{"compound": "CoNi2", "space_group": "C2/m", "method": "PBEsol", "cell length a [Å]": 7.715, "unit cell dimension b [Å]": 3.459, "cell parameter along the c axis [Å]": 4.895, "mass per unit volume [g/cc]": 9.420, "nearest-neighbor distance averaged over all atoms [Å]": 2.426, "β angle of the conventional unit cell [deg]": 107.9}